Computed values

tetragonal Fe$_{2}$ScSi$_{2}$Sm (P4/nmm), no spin
functional: DFT (r2SCAN)
remark: 4f levels left out
computed energy band gap: 0.00 eV